orthorhombic La2MgZnS5 (Cmc21, no. 36) was studied in r2SCAN with spin–orbit coupling, where its undoped a-axis Seebeck coefficient at 900 K equals -446 μV K⁻¹ and its Seebeck coefficient along b at zero doping and T = 900 K equals 60 μV K⁻¹.
hexagonal Y3N2S (P63/mmc, no. 194) was studied in r2SCAN, where its σ_abs/V for a small spherical nanoparticle in water at λ = 400–700 nm equals 15 μm²/μm³ and its σ_abs/V for a small spherical nanoparticle in water at λ = 700–1350 nm equals 18 μm²/μm³.
Within r2SCAN, HfFe6Al6 (Immm) is found to have a maximum local moment m_max of 2.20 Bohr magnetons, a spontaneous magnetization of 0.78 T, a spin polarization ratio at the Fermi energy (absolute value) of 8 % and an energy change from FM to the most stable non-FM ordering of 5 meV per magnetic atom.
Within r2SCAN and HSE06, Lu2Cu2O5 (Pna21) is found to have an ε∞ of 4.06, an ionic permittivity of 8.06, a refractive index (RI) of 2.01, a refractive index anisotropy (Δn) of 0.105, a reflectivity below the band gap of 0.113 and an electronic part of the polarisability (αel) of 13.5 Å³ per formula unit.